{"formula": "enargite-type copper thiophosphate", "xc": "r2SCAN+D3(BJ)", "unit cell volume [Å³]": 269.1, "number of atoms in the cell": 16, "volume per atom [Å³]": 16.82}
{"formula": "ZrO2", "sg": "P42/nmc", "xc": "WC", "unit cell volume (6 atoms) [Å³]": 66.79}
{"formula": "Pb₂Sn₂HgSe₅", "sg": "Cm, monoclinic", "xc": "BEEF-vdW", "volume of the conventional unit cell (20 atoms) [Å³]": 605.3}
{"formula": "AlIn₃B₂P₂As₄", "sg": "C2, monoclinic", "xc": "DFT-PBE", "unit cell volume (24 atoms) [Å³]": 521.8, "volume per atom [Å³]": 21.74}
{"formula": "BaAgO4", "sg": "P-1", "xc": "DFT (LDA)", "unit-cell volume [Å³]": 177.2, "number of atoms in the cell": 12, "volume per atom [Å³]": 14.76}
{"formula": "FeTeSe", "sg": "Pmn2₁, orthorhombic", "xc": "DFT (LDA)", "volume of the conventional unit cell [Å³]": 108.4, "number of atoms in the cell": 6}
{"formula": "copper(I) telluride", "sg": "P3̄m1, trigonal", "xc": "r2SCAN+rVV10", "volume of the conventional unit cell (6 atoms) [Å³]": 112.2, "volume per atom [Å³]": 18.70}
{"formula": "TaNbN₂", "sg": "P6̄m2, hexagonal", "xc": "DFT-r2SCAN", "unit cell volume (4 atoms) [Å³]": 43.37}